Computed values

Within r2SCAN+SOC, Mo2Hf2CN2 (#44) (in the Hf2Nb2CN2 lattice) is found to have a density of states N(E) averaged over approximately E_F ± 0.2 eV of 0.459 states/eV per atom.

Within rVV10, a sheet of PbSnSe2 (two layers, turned 180°, Pb over a deeper Se) is found to have a density of states N(E) averaged over approximately E_F ± 0.2 eV of 0.360 states/eV per atom and an interlayer binding energy of the bilayer of 0.675 J m-2.

RuMgAs (#189) was studied in N12-SX, where its density of states N(E) averaged over approximately E_F ± 0.2 eV equals 0.243 states/eV per atom.

Within vdW-DF2, the (100) Fe2Y3B2N3 surface (#139) (6.8 Å slab) is found to have a density of states N(E) averaged over approximately E_F ± 0.2 eV of 0.512 states/eV per atom, an electron spin polarization in an energy window around E_F of -28.20 % and a highest spin magnetic moment among all atomic sites of 1.915 μ_B.

Within MS-B86bl, Cu4ZnRh (#216) (in the RhAuCu4 lattice) is found to have a density of states N(E) averaged over approximately E_F ± 0.2 eV of 0.467 states/eV per atom.

Within HISS, AuAgY2Te (#187) (at 6 GPa) is found to have a density of states N(E) averaged over approximately E_F ± 0.2 eV of 0.715 states/eV per atom.

Within DFT-r2SCAN, Zn7Hf (#225) is found to have a density of states N(E) averaged over approximately E_F ± 0.2 eV of 0.541 states/eV per atom, a G_H of 29.01 GPa, an aggregate Young's modulus Y (VRH) of 78.82 GPa, an elastic modulus C11 of 111.0 GPa, an elastic modulus C12 of 83.60 GPa and an elastic modulus C44 of 47.72 GPa.

Ag5Ti2 (#139) was studied in AM05, where its density of states N(E) averaged over approximately E_F ± 0.2 eV equals 0.445 states/eV per atom.

Al2Pt2LaSc (#164) (at 8 GPa) was studied in DFT-r2SCAN, where its density of states N(E) averaged over approximately E_F ± 0.2 eV equals 0.582 states/eV per atom.

AlW4Ge (#97) was studied in DFT-HSE06, where its density of states N(E) averaged over approximately E_F ± 0.2 eV equals 0.469 states/eV per atom, its G_H equals 116.4 GPa, its aggregate Young's modulus Y (VRH) equals 305.5 GPa, its elastic modulus C11 equals 411.1 GPa, its elastic modulus C12 equals 230.3 GPa and its elastic modulus C13 equals 187.4 GPa.

NiPdIn4 (P4/mmm) was studied in DFT-r2SCAN, where its density of states N(E) averaged over approximately E_F ± 0.2 eV equals 0.413 states/eV per atom, its Drude plasma energy ħω_p averaged over directions equals 7.359 eV, its free-carrier plasma energy in the ab plane equals 7.590 eV, its c-axis Drude plasma frequency equals 6.875 eV, its ρ_0λ averaged over transport directions equals 9.681 10⁻¹⁶ Ω m² and its resistivity–mean free path product in the basal plane equals 9.114 10⁻¹⁶ Ω m².

tungsten monocarbide (#198) was studied in BEEF-vdW, where its density of states N(E) averaged over approximately E_F ± 0.2 eV equals 0.479 states/eV per atom and its total energy with respect to the P4/nmm structure equals 504.5 meV atom⁻¹.